MgNi6As4 [P-6m2] was studied in PET-OMat-S (machine-learned potential), where its lowest zone-center optical phonon frequency (negative if imaginary) equals 75.23 cm⁻¹.

BSH [P2_1/m, no. 11] was studied in r²SCAN+D3(BJ), where its lowest zone-center optical phonon frequency (negative if imaginary) equals 67.66 cm⁻¹.

nickel monosilicide (NiSi) [Immm, no. 71] was studied in DFT (PBEsol), where its lowest zone-center optical phonon frequency (negative if imaginary) equals -71.64 cm⁻¹.

Within HSE06 hybrid DFT, ordered In0.25Al0.75As0.25Sb0.75 [Cm, no. 8] (+1% biaxial strain in the (001) plane) is found to have a lowest zone-center optical phonon frequency (negative if imaginary) of 45.30 cm⁻¹.

Within MACE-MPA-0 (machine-learned potential), ordered KTe0.5Se1.5 [Cc, no. 9] is found to have a lowest zone-center optical phonon frequency (negative if imaginary) of 35.39 cm⁻¹.

Within DFT (PBEsol), beta-molybdenum monoboride (+3.6% biaxial strain in the (100) plane, other dimensions held) is found to have a lowest zone-center optical phonon frequency (negative if imaginary) of 179.3 cm⁻¹.

Within r2SCAN meta-GGA, AgPdSrBa [Amm2, no. 38] (-1% biaxial strain in the (001) plane) is found to have a lowest zone-center optical phonon frequency (negative if imaginary) of 62.88 cm⁻¹.

Within PET-OMat-S+D3(BJ) (machine-learned potential), ZnBeS2 [Pmc2_1, no. 26] is found to have a lowest zone-center optical phonon frequency (negative if imaginary) of 76.75 cm⁻¹.

ZnNa2SiSe2S2 [C2, no. 5] was studied in HSE06 hybrid DFT (remark: doubtful: it relaxed to a cell whose proportions differ from the given one's by over 8%), where its lowest zone-center optical phonon frequency (negative if imaginary) equals 66.63 cm⁻¹.

ordered Ga0.75Al0.25P0.5Sb0.5 [R3m, no. 160] (+1.2% uniaxial strain along [11-20]) was studied in PET-OMAD-S (machine-learned potential), where its lowest zone-center optical phonon frequency (negative if imaginary) equals 37.89 cm⁻¹.

Within Tersoff (force field), zinc oxide (ZnO) [P3m1, no. 156] (+2.4% biaxial strain in the (0001) plane) is found to have a lowest zone-center optical phonon frequency (negative if imaginary) of 89.76 cm⁻¹.

B19 PtV [Pmma, no. 51] (+4.5% uniaxial strain along [001], other dimensions held) was studied in PET-OMAD-S (machine-learned potential), where its lowest zone-center optical phonon frequency (negative if imaginary) equals 83.67 cm⁻¹.

Na2CsI3 [P-3m1, no. 164] was studied in PET-OMAD-S (machine-learned potential), where its lowest zone-center optical phonon frequency (negative if imaginary) equals 35.82 cm⁻¹.

Cu2Ag2EuNaGe4 [C222, no. 21] was studied in SevenNet-0 (machine-learned potential), where its lowest zone-center optical phonon frequency (negative if imaginary) equals 34.08 cm⁻¹.

Ca3MgPBiI2 [Pm, no. 6] was studied in PET-MAD-S 1.6+D3(BJ) (machine-learned potential), where its lowest zone-center optical phonon frequency (negative if imaginary) equals 51.69 cm⁻¹.

CuAuPt2 [P4/mmm, no. 123] was studied in EAM (force field), where its lowest zone-center optical phonon frequency (negative if imaginary) equals 73.51 cm⁻¹.

In2Pt [Fm-3m, no. 225] was studied in WC, where its lowest zone-center optical phonon frequency (negative if imaginary) equals 132.4 cm⁻¹.

HfSnPt2Se8 [P2/m] (+2.4% uniaxial strain along [100], other dimensions held) was studied in rVV10, where its lowest zone-center optical phonon frequency (negative if imaginary) equals -54.77 cm⁻¹.

ordered Mg2CuSn0.5Ge0.5 [P-6m2, no. 187] was studied in DFT (PBEsol), where its lowest zone-center optical phonon frequency (negative if imaginary) equals 31.87 cm⁻¹.

Pt2Nb3 [I4/mmm, no. 139] was studied in PET-OMat-S (machine-learned potential), where its lowest zone-center optical phonon frequency (negative if imaginary) equals 69.43 cm⁻¹.

Within DFT (PBEsol), β-hafnium molybdate (+2% biaxial strain in the (001) plane) is found to have a lowest zone-center optical phonon frequency (negative if imaginary) of 66.66 cm⁻¹.

Cs2InH5 [P4/mmm] was studied in DFT (PBEsol), where its lowest zone-center optical phonon frequency (negative if imaginary) equals 44.77 cm⁻¹, its direction-averaged optical dielectric constant equals 3.796 and its direction-averaged n(0) equals 1.948.

Within r2SCAN meta-GGA, BaSnF6 [R-3m] (-2% uniaxial strain along [11-20]) is found to have a lowest zone-center optical phonon frequency (negative if imaginary) of -58.90 cm⁻¹, a direction-averaged optical dielectric constant of 2.287 and a direction-averaged n(0) of 1.512.

Within r2SCAN meta-GGA, Al4Pt2Co [R-3m, no. 166] (+2.4% biaxial strain in the (0001) plane, other dimensions held) is found to have a lowest zone-center optical phonon frequency (negative if imaginary) of 75.96 cm⁻¹.